DFT results

DFT (PBEsol) gives gamma-YDS a volume of the conventional unit cell of 281.9 Å³, a number of atoms in the cell of 22 and a volume per atom of 12.81 Å³.

r2SCAN meta-GGA gives LiMg2AlO4 in Cmmm, orthorhombic a volume of the conventional unit cell (16 atoms) of 139.2 Å³.

rev-vdW-DF2 predicts that PtTe in R-3m, rhombohedral has a volume of the conventional unit cell (hexagonal axes) of 278.1 Å³ and a number of formula units Z of 6.

PET-OMAD-S+D3(BJ) (machine-learned potential) gives WMoSe3Te in P3m1 a volume of the conventional unit cell of 118.5 Å³ and a number of atoms in the cell of 6.

RPBE predicts that tin hexaselenohypodiphosphate (Sn2P2Se6) in P2_1/c, monoclinic (remark: it relaxed far from the starting structure) has a volume of the conventional unit cell (20 atoms) of 927.2 Å³.

rev-vdW-DF2 gives Sn5Te6 in R-3m a volume of the conventional unit cell (hexagonal axes) of 1063 Å³, a number of atoms in the cell of 33 and a volume per atom of 32.21 Å³.

DFT (PBEsol) gives LiIr2Ga in Fm-3m, cubic a volume of the conventional unit cell of 204.0 Å³, a number of formula units Z of 4 and a volume per atom of 12.75 Å³.

DFT (PBE) predicts that Ag in Fm-3m has a volume of the conventional unit cell (4 atoms) of 71.41 Å³.

PET-OMat-S (machine-learned potential) gives W6Ir5Pt in Pmm2, orthorhombic a volume of the conventional unit cell (Z = 1) of 182.9 Å³ and a volume per atom of 15.24 Å³.

DFT (PBEsol) predicts that CaYSbS in R3m, rhombohedral has a volume of the conventional unit cell (hexagonal axes, 12 atoms) of 307.8 Å³ and a volume per atom of 25.65 Å³.

CHGNet 0.3.0 (machine-learned potential) gives Pb2SSe in R-3m, rhombohedral a volume of the conventional unit cell (hexagonal axes) of 343.6 Å³ and a number of formula units Z of 3.

AM05 predicts that Au2HgGeS3Se in Cm, monoclinic has a volume of the conventional unit cell of 371.2 Å³ and a number of formula units Z of 2.